Task: estimate the r2SCAN result for MnSiON (space group Pca2₁).
Answer: V_zz(Mn) 5.50 ×10²¹ V/m², (V_xx − V_yy)/V_zz at the Mn site 0.64, size of the Mn NMR quadrupolar coupling C_Q 43.8 MHz, highest Mn NQR frequency 12.3 MHz, V_zz(Si) 3.71 ×10²¹ V/m² and (V_xx − V_yy)/V_zz at the Si site 0.26

Task: estimate the r2SCAN result for Ca₂BN₂H (space group Pnma).
Answer: V_zz(B) -3.50 ×10²¹ V/m², (V_xx − V_yy)/V_zz at the B site 0.01, size of the B NMR quadrupolar coupling C_Q 3.43 MHz, highest B NQR frequency 1.72 MHz, V_zz(H) 0.03 ×10²¹ V/m² and (V_xx − V_yy)/V_zz at the H site 0.90

Q: What does r2SCAN+rVV10 give for C₆H₁₄N₂O₁₀ (space group P1̄)?
A: The V_zz(N) is -3.35 ×10²¹ V/m², the (V_xx − V_yy)/V_zz at the N site is 0.07, the size of the N NMR quadrupolar coupling C_Q is 1.66 MHz and the highest N NQR frequency is 1.27 MHz.

Task: estimate the r2SCAN result for YRhGa5 (space group P4/mmm).
Answer: V_zz(Y) -1.73 ×10²¹ V/m² and (V_xx − V_yy)/V_zz at the Y site 0.00

Task: estimate the r2SCAN result for Hf₂MnCo₅B₂ (space group P4/mbm).
Answer: V_zz(Hf) -9.72 ×10²¹ V/m², (V_xx − V_yy)/V_zz at the Hf site 0.39, size of the Hf NMR quadrupolar coupling C_Q 792 MHz, highest Hf NQR frequency 167 MHz, V_zz(Mn) -1.43 ×10²¹ V/m² and (V_xx − V_yy)/V_zz at the Mn site 0.00

Q: What does r2SCAN give for SrZn₄Si₃ (space group P4/mmm)?
A: The V_zz(Sr) is 1.95 ×10²¹ V/m², the (V_xx − V_yy)/V_zz at the Sr site is 0.00, the size of the Sr NMR quadrupolar coupling C_Q is 14.4 MHz, the highest Sr NQR frequency is 2.40 MHz, the V_zz(Zn) is -1.61 ×10²¹ V/m² and the (V_xx − V_yy)/V_zz at the Zn site is 0.70.

Q: What does r2SCAN give for Na₃Mn₂ScSe₆ (space group C2/m)?
A: The V_zz(Mn) is 0.10 ×10²¹ V/m², the (V_xx − V_yy)/V_zz at the Mn site is 0.72, the size of the Mn NMR quadrupolar coupling C_Q is 0.836 MHz, the highest Mn NQR frequency is 0.232 MHz, the V_zz(Sc) is 0.33 ×10²¹ V/m² and the (V_xx − V_yy)/V_zz at the Sc site is 0.21.

Q: What does r2SCAN give for VWNiIr (space group Pmmm)?
A: The V_zz(V) is 2.68 ×10²¹ V/m², the (V_xx − V_yy)/V_zz at the V site is 0.87, the size of the V NMR quadrupolar coupling C_Q is 3.37 MHz and the highest V NQR frequency is 0.663 MHz.